Compound & Space group & System & Theory & Remark & Result & measured \\
\hline
Zr$_{2}$As & I4/mmm, No. 139 & using the Ti$_{2}$As cell parameters & MS2 & - & density of states N(E) averaged over approximately E$_{F}$ ± 0.2 eV 0.466 states/eV per atom & - \\
LuCo$_{3}$ & R$\bar{3}$m, No. 166 & - & PBE+D3 & - & net spin moment 0.90 μ_B/atom & - \\
RbMgAgTe2 & I-4m2 & -0.5% uniaxial strain along [001] & r2SCAN & - & static relative permittivity 10.2 & - \\
Mg$_{2}$NiRh & Fm$\bar{3}$m, No. 225 & - & r2SCAN & - & cell volume per atom 14.2 A^3/atom & - \\
AgHg$_{2}$BS$_{4}$ & Pmn2$_{1}$, No. 31 & - & r2SCAN & - & modulus of rigidity 21.5 GPa; modulus of elasticity 58.3 GPa; Poisson ratio (ν) 0.36; crystallographic density D$_{x}$ 6.46 g/cm^3; incompressibility K 67.0 GPa; universal anisotropic index 0.18 & - \\
Sc$_{2}$ZrAl$_{5}$ & I4/mmm, No. 139 & - & r2SCAN & - & V$_{zz}$(Sc) -0.68 ×10²¹ V/m²; electric field gradient asymmetry η at the scandium nucleus 0.00; magnitude of e²qQ/h at the Sc site 3.63 MHz; highest Sc NQR frequency 0.777 MHz; V$_{zz}$(Zr) -3.16 ×10²¹ V/m²; electric field gradient asymmetry η at the zirconium nucleus 0.00 & - \\
Pa-3 RuTe2(110) on P21/m HfS3(001) & - & - & r²SCAN+rVV10 & - & interface separation energy 0.28 J m-2; shortest distance across the interface 3.40 Å; interface dipole (ID) -0.02 eV & - \\
zinc-blende GaBi & - & - & HSE06 & - & density of states N(E) averaged over approximately E$_{F}$ ± 0.4 eV 0.054 states/eV per atom; highest Γ-point phonon frequency of the simulation cell 192.1 1/cm & - \\
Pd$_{6}$NiBi & P4/mmm, No. 123 & - & PBEsol+DMFT & - & maximum dynamically screened moment of a d shell in the paramagnetic state 0.789 μ_B; maximum equal-time d-shell moment 1.053 μ_B & - \\
Sc$_{6}$Au$_{5}$ & Immm, No. 71 & - & r2SCAN & - & avg. Bader vol. (Sc) 11.9 Å3; avg. Bader vol. (Au) 31.0 Å3 & - \\
hcp Sc & P6$_{3}$/mmc, No. 194 & - & r2SCAN & - & α$_{V}$/3 at room temperature 9.9 10⁻⁶/K; average linear CTE (300–1000 K) 10.6 10⁻⁶/K; coefficient of thermal expansion at room temperature in the full quasiharmonic approximation 10.2 10⁻⁶/K; electronic thermal expansion coefficient α$_{el}$ 0.2 10⁻⁶/K; mode-averaged Grüneisen parameter ⟨γ⟩ at room temperature 1.03; thermal pressure coefficient γ$_{V}$ at room temperature 1.7 MPa/K & linear thermal expansion coefficient = 10.2 10⁻⁶/K (α, polycrystal, 298 K), Grüneisen parameter = 1.16 (hcp (α), 298 K) \\
NaSr$_{2}$AsO & P4/mmm, No. 123 & - & PBEsol & - & lowest q = 0 optical phonon frequency ν$_{opt}$ (minus sign if imaginary) 59.79 1/cm & - \\
Ca$_{4}$Ru$_{6}$O$_{19}$ & I23, No. 197 & - & r2SCAN & - & spacing between the uppermost valence band and the next one of like spin 0.00 eV & - \\
Na$_{2}$Ni$_{3}$(PO$_{4}$)$_{2}$(OH)$_{2}$ & C2/m, No. 12 & - & r²SCAN+U & - & modulus of rigidity 44.1 GPa; modulus of elasticity 115 GPa; Poisson ratio (ν) 0.30; crystallographic density D$_{x}$ 3.82 g/cm^3; incompressibility K 96.0 GPa; universal anisotropic index 0.73 & - \\
GdB$_{6}$ & Pm$\bar{3}$m, No. 221 & - & r²SCAN0 & - & calculated E$_{gap}$ 0.00 eV & - \\
LiTi4N5 & I4/m & - & r2SCAN & - & ρ$_{0λ}$ 12.8 10⁻¹⁶ Ω m²; best-axis resistivity scaling figure of merit ρ$_{0}$ × λ 8.7 10⁻¹⁶ Ω m²; resistivity scaling figure of merit ρ$_{0}$ × λ (worst axis) 16.9 10⁻¹⁶ Ω m²; current spin polarization (I$_{maj}$ − I$_{min}$)/(I$_{maj}$ + I$_{min}$) 0.00 % & - \\
ZrO2 & Pca21 & Pt on Zr's site & DD-RSH-CAM & - & (2-/-) CTL above the VBM 3.47 eV; (2-/-) CTL below the CBM 2.97 eV; (4-/2-) CTL above the VBM 4.61 eV; (4-/2-) CTL below the CBM 1.83 eV & - \\
K$_{2}$NpO$_{4}$ & I4/mmm, No. 139 & - & r²SCAN+rVV10 & - & site magnetic moment (max.) 0.93 μ_B; magnetization 0.00 T; min(E$_{non}$-FM) − E$_{FM}$ -14 meV per magnetic atom & - \\
thortveitite-type Mn$_{2}$P$_{2}$O$_{7}$ & - & - & r²SCAN+U & - & Néel point 12 K; magnetic ordering temperature in the mean-field approximation 17 K; paramagnetic Curie temperature θ$_{p}$ -2.1 K; total magnon bandwidth W$_{mag}$ 2.6 meV; speed of the fastest magnons 0.62 km s⁻¹; smallest spin wave velocity 0.40 km s⁻¹ & Néel temperature = 14 K, Curie-Weiss temperature = -13 K (polycrystal, magnetic susceptibility) \\
Nb$_{10}$ReNi & I4/mmm, No. 139 & - & MACE-MPA-0 (machine-learned potential) & - & lowest q = 0 optical phonon frequency ν$_{opt}$ (minus sign if imaginary) 70.19 1/cm & - \\
MgHfZr$_{2}$ & P4/mmm, No. 123 & - & r2SCAN & metallic, and in good metals electrons carry most of the heat & bulk modulus divided by modulus of rigidity 1.91; longitudinal sound velocity v$_{L}$ 4.29 km s⁻¹; S-wave velocity V$_{S}$ 2.39 km s⁻¹; Debye velocity 2.66 km s⁻¹; Debye characteristic temperature 278 K; minimum lattice contribution to the thermal conductivity 0.62 W/mK & - \\
Ca5Au2N4 & P4/ncc & - & r2SCAN & - & C11 103 GPa; C12 53.4 GPa; C13 42.8 GPa; C33 178 GPa; C44 29.5 GPa; C66 40.7 GPa & - \\
ScGa$_{7}$N$_{8}$ & Cm, No. 8 & v$_{N}$, position 2a, x/a = 0.76, y/b = 0, z/c = 0.65 & DD-RSH-CAM & further charges may be stable & luminescence band width at room temperature for capture of an electron by the defect with charge +2 0.53 eV & - \\
BaSnNb$_{2}$O$_{8}$ & C2/m, No. 12 & - & r2SCAN & - & V$_{zz}$(Ba) -15.0 ×10²¹ V/m²; electric field gradient asymmetry η at the barium nucleus 0.64; magnitude of e²qQ/h at the Ba site 85.5 MHz; highest Ba NQR frequency 45.6 MHz; V$_{zz}$(Sn) -4.67 ×10²¹ V/m²; electric field gradient asymmetry η at the tin nucleus 0.24 & - \\
MoVSe$_{2}$Te$_{2}$ & P3m1, No. 156 & Ga$_{Mo}$, 1 in every 4 substituted & MACE-MPA-0 (machine-learned potential) & doubtful: it includes the strain energy of another functional's geometry & ΔE$_{sub}$ 2.06 eV & - \\
tetragonal SnO$_{2}$ (100) on top of monoclinic Ta$_{2}$O$_{5}$ (100), fit 3 & - & - & r²SCAN+rVV10 & - & interface separation energy 1.69 J m-2; shortest distance across the interface 1.93 Å; interface dipole (ID) -0.153 eV & - \\
TaMoGaC & P-6m2 & - & r2SCAN & - & plasma energy ħω_p 4.58 eV; root-mean-square Fermi velocity 5.53 ×10⁵ m/s; figure of merit ρ$_{0λ}$ 13.6 ×10⁻¹⁶ Ω m²; lowest plasma frequency ω$_{p}$ 2.40 eV; largest intraband plasma frequency 5.35 eV; ρλ product along the best axis 10.2 ×10⁻¹⁶ Ω m² & - \\
pyrochlore Ca$_{2}$Nb$_{2}$O$_{7}$ (110) on top of cubic AlP (110) & - & - & r²SCAN+rVV10 & - & interface separation energy 1.01 J m-2; shortest distance across the interface 1.83 Å & - \\
trigonal ZrMo$_{2}$O$_{8}$ & P$\bar{3}$1c, No. 163 & - & r²SCAN+rVV10 shifted to the HSE06 gap & - & long-wavelength index of refraction 2.05; ε$_{∞}$ 4.19; real part of the complex refractive index at 589 nm 2.11; double refraction at long wavelengths 0.046; birefringence at 589 nm 0.049; ν$_{d}$ 24 & - \\
TiSn$_{2}$ & Fddd, No. 70 & using the MoSn$_{2}$ cell parameters & r2SCAN & - & ⟨d$_{NN}$⟩ 2.805 Å; average distance from the Ti site to its 10 nearest neighbors 2.834 Å & - \\
La3Ni4Ga2 & C2/m & - & r2SCAN & - & rms atomic displacement of lanthanum per Cartesian direction at 0 K 0.041 Å; rms atomic displacement of nickel per Cartesian direction at 0 K 0.050 Å; rms atomic displacement of gallium per Cartesian direction at 0 K 0.045 Å & - \\
(101) TiZn surface & P4/mmm, No. 123 & slab thickness = 4.5 Å & LDA & - & density of states N(E) averaged over approximately E$_{F}$ ± 0.2 eV 1.613 states/eV per atom & - \\